As2P [P1] was studied in r2SCAN meta-GGA, where its cohesive energy equals 2.98 eV per atom and its D_calc equals 4.31 g/cm^3.
Within r²SCAN+rVV10, KLiNpTe3 [P21/m] is found to have a cohesive energy of 3.68 eV per atom, a D_calc of 5.40 g/cm^3 and a ΔE_f with SOC of -1.179 eV per atom.